Simulation summary

## FeRhAl2 [P4/nmm]
r²SCAN results
unit cell volume (Z = 2): 105.8 Å³

## hexagonal Co4GePt [P-6m2, no. 187]
GGA-PBE results
cell volume: 74.93 Å³
number of formula units Z: 1

## Fe5CoGa2 [R3m]
r²SCAN results
volume of the conventional unit cell (hexagonal axes, Z = 3): 286.8 Å³

## Pb3ZnSe2Te2 [R-3m]
r²SCAN results
volume of the unit cell (hexagonal axes, 24 atoms): 697.2 Å³

## rhombohedral InAl3N4 [R3m, no. 160]
r²SCAN results
unit cell volume (hexagonal axes, 24 atoms): 279.3 Å³
volume per atom: 11.64 Å³

## tetragonal Fe3Cu4Ga [P4/mmm, no. 123]
r²SCAN results
conventional cell volume: 96.27 Å³
number of formula units Z: 1
volume per atom: 12.03 Å³

## Hf5ZrZn2O2 [Amm2]
HSE results
unit cell volume (20 atoms): 329.0 Å³

## In2AsSb [Pmc21]
GGA-PBEsol results
unit cell volume (8 atoms): 248.3 Å³

## RuCoIrSi6 [P3m1]
GGA-PBE results
cell volume: 130.5 Å³
number of atoms in the cell: 9

## monoclinic Hf8Ni6CuAu [Cm, no. 8]
r²SCAN results
unit cell volume (Z = 2): 531.6 Å³

## tetragonal Ba2BiNbO6 [P4/mmm, no. 123]
PET-OMat-S (machine-learned potential) results
conventional cell volume (Z = 1): 163.9 Å³

## monoclinic K2CuPtCl6 [P2_1, no. 4]
r2SCAN+rVV10 results
cell volume V: 498.8 Å³
number of formula units Z: 2
volume per atom: 24.94 Å³

## rhombohedral BaRu2Cd [R-3m, no. 166]
PET-OMat-S (machine-learned potential) results
unit-cell volume (hexagonal axes, Z = 3): 324.2 Å³

## orthorhombic Ru2CuAl3 [Cmmm, no. 65]
r²SCAN results
unit cell volume (12 atoms): 157.3 Å³

## hexagonal Mo2Zn2C [P6_3/mmc, no. 194]
GGA-PBEsol results
cell volume V (10 atoms): 141.5 Å³

## hexagonal LaRh6ZnGe3 [P-6m2, no. 187]
GGA-PBE results
unit-cell volume (Z = 1): 177.2 Å³
volume per atom: 16.11 Å³

## hexagonal PbHCl [P6_3/mmc, no. 194]
GGA-PBEsol results
remark: doubtful
unit cell volume: 113.9 Å³
number of atoms in the cell: 6

## orthorhombic Ta5In3 [Cmmm, no. 65]
GGA-PBEsol results
unit cell volume: 297.2 Å³
number of atoms in the cell: 16
volume per atom: 18.57 Å³

## VGeSi [F222]
GGA-PBE results
conventional cell volume (Z = 8): 331.4 Å³
volume per atom: 13.81 Å³

## orthorhombic In3P2As [Imm2, no. 44]
GGA-PBEsol results
cell volume V: 315.3 Å³
number of atoms in the cell: 12
volume per atom: 26.28 Å³

## Pt5HgP [P4/mmm]
PET-OMAD-S (machine-learned potential) results
conventional cell volume: 109.2 Å³
number of atoms in the cell: 7

## CsCdClI2 [Pmmm]
revTPSS results
unit-cell volume: 190.0 Å³
number of atoms in the cell: 5

## orthorhombic ZrAsTe [Immm, no. 71]
r2SCAN+rVV10 results
cell volume V: 284.9 Å³
number of atoms in the cell: 12

## orthorhombic PdZn2 [Fddd, no. 70]
r²SCAN results
cell volume (Z = 8): 335.8 Å³